Simulation summary

| Compound | Space group | Case | Functional | Result |
|---|---|---|---|---|
| TiRuAl2 | F-43m | +2.25% biaxial strain in the (111) plane, other dimensions held | GW (G0W0@HSE06) | computed VBM–CBM gap 0.4 eV |
| Zn3PdIr2 | P4/mmm, no. 123 | - | HSEsol | D(E) averaged from about 0.4 eV below to about 0.4 eV above E_F 0.311 states/eV per atom |